Computed values

compound	symmetry	functional	result
monoclinic Ge<sub>4</sub>PbSi<sub>3</sub>	Pm	HSE06	cell volume (8 atoms) 188.6 Å³
cubic GaLiPtTi	P-43m	TM	cell volume 226.2 Å³; number of formula units Z 4; volume per atom 14.14 Å³
triclinic K<sub>12</sub>RuS<sub>30</sub>Ti<sub>11</sub>	P1	r²SCANh	cell volume (54 atoms) 1302 Å³; volume per atom 24.12 Å³
rhombohedral C<sub>5</sub>Hf<sub>2</sub>MoNb<sub>2</sub>	R-3m	MACE-MPA-0 (machine-learned potential)	cell volume (hexagonal axes, 30 atoms) 350.4 Å³